hexagonal LaCu₂Ga₃ (P6/mmm, No. 191)
functional: DFT (r2SCAN)
cell volume V: 103.7 Å³
number of formula units Z: 1
volume per atom: 17.28 Å³